[PBE] YLuAl2O6 (I-42m): conventional cell volume = 202.6 Å³, number of atoms in the cell = 20
[PBEsol] WPt5Zn4 (P4/mmm): unit cell volume (10 atoms) = 142.2 Å³
[r2SCAN] Hf2B (I4/mcm): cell volume V = 190.1 Å³, number of atoms in the cell = 12
[HSE06] CaMgSn2O6 (R3): conventional cell volume (hexagonal axes) = 367.5 Å³, number of formula units Z = 3
[PET-OMat-S (machine-learned potential)] CdGeSn4S3Se3 (P2/m): unit cell volume (12 atoms) = 300.1 Å³
[r²SCAN+rVV10] CuTe2Br (P2_1/c): unit cell volume (Z = 4) = 461.3 Å³
[PBEsol] AgF2H (R-3m): unit cell volume (hexagonal axes, Z = 3) = 165.8 Å³
[r2SCAN] CeU3B3C5 (Pmm2): unit cell volume = 143.4 Å³, number of formula units Z = 1, volume per atom = 11.95 Å³
[PET-OMat-S (machine-learned potential)] ZrN (P-62m): unit-cell volume = 79.34 Å³, number of atoms in the cell = 6, volume per atom = 13.22 Å³
[MACE-MPA-0 (machine-learned potential)] Zr2ZnO (Cmcm): cell volume = 253.7 Å³, number of formula units Z = 4, volume per atom = 15.86 Å³
[r2SCAN] Y2CoGe2 (C2/m): unit cell volume (Z = 4) = 396.4 Å³
[r2SCAN] K2NaSb (P6_3/mmc): volume of the unit cell (Z = 2) = 299.8 Å³
[PBE] body-centered tetragonal Sn (I4/mmm) (remark: doubtful): conventional cell volume (2 atoms) = 55.47 Å³
[PBE] HfGeSi4N8 (I-4): unit cell volume (Z = 2) = 308.9 Å³
[LDA] Li3N (Pm-3m): unit-cell volume = 57.16 Å³, number of formula units Z = 1
[r²SCAN+D3(BJ)-ATM] Ba2SnF8 (C2/m): volume of the unit cell = 400.8 Å³, number of atoms in the cell = 22, volume per atom = 18.22 Å³
[PBEsol] TaNb2W2Mo (Amm2): unit cell volume = 197.0 Å³, number of formula units Z = 2
[r2SCAN] Ti3B4N (R-3m): unit cell volume (hexagonal axes, Z = 3) = 210.7 Å³
[rVV10] CrSCl (Pmmn): conventional cell volume = 121.4 Å³, number of atoms in the cell = 6, volume per atom = 20.23 Å³
[r2SCAN] BiNpN (P4/nmm): cell volume (6 atoms) = 131.7 Å³
[MACE-MPA-0 (machine-learned potential)] AlGaMgO4 (R3m): conventional cell volume (hexagonal axes) = 223.4 Å³, number of atoms in the cell = 21, volume per atom = 10.64 Å³
[PBE] ScGa2AlN4 (P3m1): cell volume = 97.52 Å³, number of formula units Z = 1, volume per atom = 12.19 Å³
[r2SCAN] Pb2FeTaO6 (I4/m) (remark: not the ground state): unit-cell volume = 255.4 Å³, number of atoms in the cell = 20, volume per atom = 12.77 Å³
[SevenNet-0 (machine-learned potential)] AgInSnO4 (I-4): unit cell volume (Z = 2) = 263.8 Å³